Calculated properties

Within r2SCAN+rVV10, melt-quenched amorphous 71.3SnO2-14.9Ga2O3-13.8WO3 (mol%) (remark: a learned potential made the glass) is found to have a density ρ of 6.22 g/cm^3. Fr2KCl3 in No. 164 was studied in r²SCAN, where its density ρ equals 4.071 g/cm^3, its mean nearest-neighbour (NN) spacing equals 3.407 Å, its length of lattice vector a equals 4.809 Å, its lattice parameter c equals 24.09 Å and its average nearest-neighbor distance around Cl (CN = 6) equals 3.433 Å. Ta3Ru in No. 223 was studied in r²SCAN, where its density ρ equals 15.80 g/cm^3, its E_compound − E_competing phases equals 15 meV/atom, its E_coh equals 7.84 eV atom⁻¹ and its DOS at the Fermi level equals 0.64 per eV per atom. Within r2SCAN+rVV10, melt-quenched amorphous 52Ta2O5-25Al2O3-23La2O3 (mol%) (remark: a learned potential made the glass) is found to have a density ρ of 6.597 g/cm^3, a Young's modulus E of 91.810 GPa, an average number of nearest neighbors per cation of 5.765, a bond length (mean) of 2.105 Å and a ΔE_form of -3.265 eV atom⁻¹. Within HSE, SrMgNH in No. 160 is found to have a density ρ of 3.442 g/cm^3, a mean nearest-neighbour (NN) spacing of 2.374 Å, a length of lattice vector a of 3.498 Å, a lattice parameter c of 17.34 Å and an average nearest-neighbor distance at the 6-coordinate Mg site of 2.444 Å. Within r²SCAN, Sr2Pd4GaSb3 in No. 115 is found to have a density ρ of 7.66 g/cm^3. Within r²SCAN, Co5Ir in No. 166 is found to have a density ρ of 11.54 g/cm^3, an E_coh of 5.06 eV atom⁻¹ and a DOS at the Fermi level of 0.70 per eV per atom. Within r²SCAN, a-W78Ti22 (remark: a learned potential made the glass; some cells are partly ordered) is found to have a density ρ of 15.5 g/cm^3. SrCa3Sn6Ge2P8 in No. 166 was studied in r²SCAN, where its density ρ equals 4.53 g/cm^3, its E_compound − E_competing phases equals 31 meV/atom, its E_coh equals 3.68 eV atom⁻¹ and its DOS at the Fermi level equals 0.03 per eV per atom. SnGe2O6 in No. 15 was studied in r²SCAN, where its density ρ equals 5.00 g/cm^3, its E_compound − E_competing phases equals 78 meV/atom and its E_coh equals 4.88 eV atom⁻¹. W2RuB12 in No. 71 was studied in SCAN, where its density ρ equals 7.87 g/cm^3 and its DOS at the Fermi level equals 0.12 per eV per atom. Within r²SCAN, Ca8Rh2Ga in Cm is found to have a density ρ of 3.02 g/cm^3.